Calculated properties

Task: estimate the DFT (r2SCAN) result for PbTa4O11 [R32].
Answer: vibrational free energy at 50 K 67 meV atom⁻¹, vibrational free energy at 100 K 64 meV atom⁻¹, vibrational free energy at 200 K 54 meV atom⁻¹, vibrational free energy at 298 K 35 meV atom⁻¹, vibrational free energy at 600 K -56 meV atom⁻¹ and vibrational free energy at 1000 K -233 meV atom⁻¹

Q: What does DFT (r2SCAN) give for Ni3P [Cmcm]?
A: The vibrational free energy at 50 K is 44 meV atom⁻¹, the vibrational free energy at 100 K is 42 meV atom⁻¹, the vibrational free energy at 200 K is 30 meV atom⁻¹, the vibrational free energy at 298 K is 8 meV atom⁻¹, the vibrational free energy at 600 K is -101 meV atom⁻¹ and the vibrational free energy at 1000 K is -302 meV atom⁻¹.

Q: What does r2SCAN+rVV10 give for ordered Mg0.75Hg0.25Se [Pmn2_1]?
A: The vibrational free energy at 50 K is 30 meV atom⁻¹, the vibrational free energy at 100 K is 25 meV atom⁻¹, the vibrational free energy at 200 K is 2 meV atom⁻¹, the vibrational free energy at 298 K is -31 meV atom⁻¹, the vibrational free energy at 600 K is -175 meV atom⁻¹ and the vibrational free energy at 1000 K is -425 meV atom⁻¹.

Task: estimate the DFT (r2SCAN) result for HoAlO3 perovskite.
Answer: vibrational free energy at 50 K 75 meV atom⁻¹, vibrational free energy at 100 K 73 meV atom⁻¹, vibrational free energy at 200 K 66 meV atom⁻¹, vibrational free energy at 298 K 53 meV atom⁻¹, vibrational free energy at 600 K -23 meV atom⁻¹ and vibrational free energy at 1000 K -178 meV atom⁻¹